compound & space group & functional & real dielectric function ε$_{1}$(633 nm) & dielectric loss factor ε″ at 633 nm wavelength \\
\hline
NbCoIrGa & I-4m2 & r²SCAN & 8.8 & 30 \\
orthorhombic ScAuZn & Immm & r²SCAN & -4.4 & 13 \\
Ni9Ga2Sn & P4/mmm & r²SCAN & -13 & 25 \\
orthorhombic Y$_{2}$Pt$_{2}$Cu & Immm & r²SCAN & -2.2 & 16 \\
tetragonal LiAc$_{2}$Pt$_{4}$Si$_{3}$ & P$\bar{4}$m2 & r²SCAN & -1.3 & 13 \\
hexagonal Nb$_{2}$Fe$_{3}$Ni & P6$_{3}$/mmc & r²SCAN & -5.1 & 33 \\
orthorhombic TaNiS$_{5}$ & Cmcm & r²SCAN+rVV10 & 4.6 & 13 \\
Sr2Rh4IrSn3 & P-4m2 & r²SCAN & -4.1 & 17 \\
tetragonal ZrRhPdZn & I$\bar{4}$m2 & r²SCAN & 3.7 & 22 \\
tetragonal ordered Ba$_{0.5}$Ca$_{0.5}$IrSi & P4mm & r²SCAN+rVV10 & 0.93 & 13 \\
NaCaRh4Ge4 & P4/mmm & r²SCAN & 1.7 & 20 \\
tetragonal La$_{2}$Ga$_{2}$Al & P4/mbm & r²SCAN & -2.6 & 28 \\